CeNi<sub>4</sub>Al (Cmmm, no. 65) by r²SCAN → width of hyperbolic range 0.00 eV, mean interband ε2 from 800 to 2500 nm 53
ordered AgGa<sub>0.5</sub>Al<sub>0.5</sub> (Pmm2, no. 25) by r²SCAN → states at the Fermi level per eV per atom of its element (Ag 4d) 0.050, states at the Fermi level per eV per atom of its element (Ga 4s) 0.11, states at the Fermi level per eV per atom of its element (Ga 4p) 0.29, states at the Fermi level per eV per atom of its element (Al 3p) 0.25
Tb<sub>3</sub>SbO<sub>7</sub> (Cmcm, no. 63), 121Sb Mössbauer resonance by r²SCAN → isomer shift against InSb (Sb) 8.13 mm/s, quadrupole coupling (Sb) -6.05 mm/s, field gradient Vzz (Sb) 13.8 ×10²¹ V/m², field gradient's asymmetry (Sb) 0.32
SrGeCl<sub>6</sub> (Fm-3m, no. 225) by HSE (remark: doubtful) → hole mass (harmonic mean over directions) 2.184 m_e
Co<sub>3</sub>Ni (P-6m2, no. 187) by r²SCAN → mean Bader charge (Co) 0.04 e, mean Bader charge (Ni) -0.11 e
AcAlNpO<sub>6</sub> (P312, no. 149) by r2SCAN+U → magnetisation 0.089 T
C10H14CdN4O4 (P-1) by r2SCAN+rVV10 → energy above hull 172 meV/atom, cohesive energy 4.63 eV/atom, density 1.98 g/cm³
RuO4 (C2/c), O 1s core level by HSE → binding energy from the valence band top 527.09 eV